{"compound": "Sc2RuIr", "space_group": "P4/mmm", "method": "OFR2", "cell volume (4 atoms) [Å³]": 64.81}
{"compound": "Ti4CuZn", "space_group": "P4/mmm", "method": "PET-OMat-S (machine-learned potential)", "cell volume (6 atoms) [Å³]": 95.13}
{"compound": "TiMoSi4", "space_group": "F222", "method": "MACE-MPA-0 (machine-learned potential)", "cell volume [Å³]": 329.5, "number of atoms in the cell": 24}
{"compound": "Mn2Ta2O7", "space_group": "C2/m", "method": "MACE-MPA-0 (machine-learned potential)", "remark": "not the ground state", "cell volume [Å³]": 331.0, "number of atoms in the cell": 22}
{"compound": "Ra2Cu2PaSe5", "space_group": "C2/m", "method": "r2SCAN+rVV10", "cell volume [Å³]": 536.8, "number of formula units Z": 2}
{"compound": "CoB", "space_group": "Pnma", "method": "PBE", "cell volume (Z = 4) [Å³]": 61.92}
{"compound": "SrO", "space_group": "Pm-3m", "method": "rigid-ion Morse (force field)", "cell volume [Å³]": 29.76, "number of atoms in the cell": 2}
{"compound": "ordered Hf0.5Ti0.5O2", "space_group": "P2_1", "method": "PBEsol", "cell volume [Å³]": 121.3, "number of atoms in the cell": 12}
{"compound": "kyanite (Al2SiO5)", "space_group": "P-1", "method": "rigid-ion Morse (force field)", "cell volume (32 atoms) [Å³]": 290.8}
{"compound": "TaSi3C2Ge2", "space_group": "P3m1", "method": "rev-vdW-DF2", "cell volume [Å³]": 119.6, "number of atoms in the cell": 8}
{"compound": "cubic perovskite SrSiO3", "method": "B3PW91", "cell volume [Å³]": 49.15, "number of atoms in the cell": 5}
{"compound": "C14H28N2O12Zn", "space_group": "P-1", "method": "r2SCAN+rVV10", "cell volume (Z = 1) [Å³]": 476.5}